DFT results

We ran DFT (r2SCAN) on Tl2Ba3O5Br2 (I4/mmm) and found that its total magnetic moment is 0.00 μB per formula unit.